First-principles data

PBE+U run on CsMnAs3O9 (space group #146) finished: unit cell volume (hexagonal axes) = 838.3 Å³, number of atoms in the cell = 42
HSE06+D3(BJ) run on TiRe3S6Te2 (space group P3m1) (remark: doubtful) finished: cell volume V (12 atoms) = 219.4 Å³
DFT-r2SCAN run on Sr3CaIr2O9 (space group P-3m1) finished: unit cell volume = 199.5 Å³, number of atoms in the cell = 15
DFT-PBEsol run on MnFeNi2 (space group #65) finished: unit cell volume (8 atoms) = 86.52 Å³
DFT-PBEsol run on TaNbMo2C2 (space group #156) finished: volume of the unit cell = 77.78 Å³, number of formula units Z = 1
DFT-PBEsol run on AuIrTe2 (space group #166) finished: unit cell volume (hexagonal axes, Z = 3) = 325.4 Å³
r²SCAN0 run on Sr3SiO5 (space group I4/mcm) finished: volume of the conventional unit cell = 502.9 Å³, number of atoms in the cell = 36
DFT-r2SCAN run on AuIn3O6 (space group #2) finished: unit cell volume = 123.6 Å³, number of formula units Z = 1
r²SCAN+rVV10 run on Cs3Au3As2 (space group #166) finished: conventional cell volume (hexagonal axes) = 775.7 Å³, number of formula units Z = 3
DFT-PBEsol run on ZrSiC2 (space group #156) finished: cell volume V (Z = 1) = 52.56 Å³
PBE+U run on Cr3Fe2PdO8 (space group #12) finished: volume of the unit cell (28 atoms) = 319.2 Å³
r²SCAN+rVV10 run on K2P2S6 (space group #71) finished: unit cell volume (Z = 2) = 503.6 Å³
DFT-PBEsol run on PbMg2Se3 (space group P21/m) finished: cell volume V = 275.6 Å³, number of formula units Z = 2, volume per atom = 22.96 Å³
DFT-PBEsol run on ZrTaC2 (space group #129) finished: cell volume = 94.09 Å³, number of atoms in the cell = 8
DFT-r2SCAN run on InAl3N4 (space group #156) finished: unit-cell volume = 93.01 Å³, number of formula units Z = 1
DFT-HSE06 run on MgCu2HfTe4 (space group I-42m) finished: unit cell volume = 485.5 Å³, number of formula units Z = 2